Calculated properties

crystal	theory	work of separation [J m-2]	minimum distance across the interface d_min [Å]	contact potential difference Φ(TaC) − Φ(TbTe) [eV]
TaC(100) (Fm-3m)/TbTe(100) (Fm-3m), lattice match 2	r2SCAN+rVV10	1.25	2.45	0.495